DFT-PBEsol run on ZnAl2Se4 (I-4) finished: lowest q = 0 optical phonon frequency ν_opt (minus sign if imaginary) = 79.68 cm-1, α_V/3 (300 K) = 8.074 ×10⁻⁶ K⁻¹, Grüneisen constant γ at 300 K = 0.644, constant-pressure heat capacity (Cp) at 300 K = 160.44 J/(mol K), standard entropy at 298.15 K = 230.30 J/(mol K)